LaVGe3 (P6_3/mmc) | DFT (r2SCAN) | density ρ 6.86 g/cm^3 | E_hull (compound itself excluded from the hull) -45 meV atom⁻¹ | cohesive energy per atom 4.69 eV per atom | total density of states (TDOS) at EF 0.12 per eV per atom
La7BiTa8O8N16 (Fmm2) | hybrid DFT (HSE06) | density ρ 9.40 g/cm^3 | E_hull (compound itself excluded from the hull) 87 meV atom⁻¹
Rh2MnAl (Fm-3m) | DFT (r2SCAN) | density ρ 8.79 g/cm^3 | E_hull (compound itself excluded from the hull) -13 meV atom⁻¹ | cohesive energy per atom 5.27 eV per atom | total density of states (TDOS) at EF 0.47 per eV per atom
a-As38Ge32Te30 | r2SCAN+rVV10 (remark: a learned potential made the glass) | density ρ 5.224 g/cm^3 | E 32.302 GPa | CN_avg 3.033 | mean bond length 2.566 Å | energy of formation ΔEf 0.086 eV per atom
Zr76P14Si10 metallic glass | DFT (r2SCAN) (remark: a learned potential made the glass) | density ρ 6.154 g/cm^3 | CN_avg 11.95 | mean bond length 3.095 Å | energy of formation ΔEf -0.561 eV per atom
a-Al2O3-Y2O3-SiO2-Ta2O5 (31.6 mol% Y2O3, 24.6 mol% SiO2 and 7 mol% Ta2O5, balance Al2O3) | a learned potential | density ρ 4.274 g/cm^3 | number density of atoms 77.382 atoms/nm³ | mean coordination of the cations 5.269
Al2WO6 (Pbcn) | r2SCAN+U | density ρ 6.49 g/cm^3 | E_hull (compound itself excluded from the hull) 16 meV atom⁻¹
TiAuGa (F-43m), -2.4% biaxial strain parallel to (001) | DFT (r2SCAN) | density ρ 9.587 g/cm^3 | average nearest-neighbor distance 2.608 Å | shortest Ga–neighbor distance in the first coordination shell 2.608 Å | longest Ga–X distance (X = first-shell neighbor) 2.608 Å | ε⊥ (normal to the (001) plane) 3.281 %
NbV2Si (P4_2/mmc) | DFT (r2SCAN) | density ρ 6.53 g/cm^3 | E_hull (compound itself excluded from the hull) 146 meV atom⁻¹ | cohesive energy per atom 5.51 eV per atom | total density of states (TDOS) at EF 1.04 per eV per atom
V12MnAl3 (Pmmm) | DFT (r2SCAN) | density ρ 5.75 g/cm^3
Ta4WC4 (I4/m) | DFT (r2SCAN) | density ρ 14.88 g/cm^3 | E_hull (compound itself excluded from the hull) 27 meV atom⁻¹ | cohesive energy per atom 8.39 eV per atom | total density of states (TDOS) at EF 0.23 per eV per atom
FeTaTe3 (P21/m) | r2SCAN+rVV10 | density ρ 7.69 g/cm^3 | E_hull (compound itself excluded from the hull) -9 meV atom⁻¹ | cohesive energy per atom 4.46 eV per atom